Simulation summary

Formula  Symmetry  Method  Result
α-quartz SiO2  P3221, No. 154  PET-OMat-S (machine-learned potential)  unit cell volume 119.6 Å³; number of formula units Z 3; volume per atom 13.29 Å³
WMoAl10  P312, No. 149  PET-OMAD-S (machine-learned potential)  unit cell volume 181.5 Å³; number of atoms in the cell 12
BSe  Cmc21, No. 36  r²SCAN+rVV10  unit cell volume 796.8 Å³; number of formula units Z 24
Tl2O3  Ia-3  DFT-HSE06  unit cell volume (80 atoms) 1176 Å³; volume per atom 14.70 Å³
Sr2Au  Fm-3m  SevenNet-0 (machine-learned potential)  unit cell volume 456.7 Å³; number of atoms in the cell 12
Cr6PGe5  R32  DFT-PBEsol  unit cell volume (hexagonal axes) 471.4 Å³; number of formula units Z 3; volume per atom 13.09 Å³
ZnSb2  Pa-3, No. 205  DFT-PBE  unit cell volume 305.7 Å³; number of atoms in the cell 12; volume per atom 25.47 Å³
MnGe  P63/mmc, No. 194  DFT-r2SCAN  unit cell volume (Z = 2) 65.12 Å³; volume per atom 16.28 Å³
Ta13O33  C2/m, No. 12  DFT-r2SCAN  unit cell volume (92 atoms) 1325 Å³
In2GaAlP3Sb  Cm  DFT-PBEsol  unit cell volume 395.6 Å³; number of formula units Z 2
Mg2Be5Se2I10  P1  DFT-r2SCAN  unit cell volume 601.5 Å³; number of atoms in the cell 19; volume per atom 31.66 Å³
Zr2MoAu  P4/mmm, No. 123  r²SCAN+SOC  unit cell volume (4 atoms) 76.52 Å³; volume per atom 19.13 Å³
MgCdS2  I41/amd, No. 141  DFT (LDA)  unit cell volume 292.6 Å³; number of atoms in the cell 16; volume per atom 18.29 Å³
Ge4Si9C  Cm, No. 8  DFT-HSE06  unit cell volume (Z = 2) 533.6 Å³
HfCdZn  P4/nmm, No. 129  OFR2  unit cell volume (Z = 2) 111.2 Å³; volume per atom 18.53 Å³
Tb2S2IBr  Pmm2, No. 25  r²SCAN+rVV10  unit cell volume 190.3 Å³; number of atoms in the cell 6
NbP  P-6m2, No. 187  PET-OMAD-S (machine-learned potential)  unit cell volume (2 atoms) 31.07 Å³
CdZn5S5Se  P3m1, No. 156  PET-OMAD-S (machine-learned potential)  unit cell volume 247.4 Å³; number of formula units Z 1
W3Co2Al3  P-62m  MACE-MPA-0 (machine-learned potential)  unit cell volume 113.2 Å³; number of atoms in the cell 8; volume per atom 14.14 Å³
Ba8AuSb5  I-4, No. 82  r²SCAN+rVV10  unit cell volume (Z = 2) 1126 Å³
Na5Ni3F18  C2  r²SCAN+U  unit cell volume 685.4 Å³; number of formula units Z 2
V3Cr5  P4/mmm, No. 123  DFT-PBEsol  unit cell volume (Z = 1) 93.75 Å³; volume per atom 11.72 Å³
L12 Pd3Fe  -  DFT-PBEsol  unit cell volume (Z = 1) 55.94 Å³
1T-HfSe2  P-3m1  DFT (LDA)  unit cell volume (3 atoms) 70.23 Å³
SrCa2F6  C2/m, No. 12  DFT (LDA)  unit cell volume (Z = 2) 241.7 Å³; volume per atom 13.43 Å³
Zn4SeTeS2  Cm, No. 8  DFT (LDA)  unit cell volume 340.5 Å³; number of formula units Z 2; volume per atom 21.28 Å³
Ba2CdC3N6  C2/m, No. 12  DFT-PBEsol  unit cell volume (24 atoms) 411.7 Å³
AgW3  Fm-3m, No. 225  revPBE  unit cell volume (Z = 4) 265.8 Å³
Co9Ni7H4  R3m, No. 160  DFT-r2SCAN  unit cell volume (hexagonal axes, Z = 3) 535.2 Å³
NaFeO2  C2/m, No. 12  DFT-PBE  unit cell volume (8 atoms) 86.87 Å³
CoGaGe  P4/nmm  DFT-r2SCAN  unit cell volume (6 atoms) 85.14 Å³; volume per atom 14.19 Å³
Cd2Hg4S3Se3  P3m1  DFT-PBEsol  unit cell volume 323.2 Å³; number of formula units Z 1; volume per atom 26.93 Å³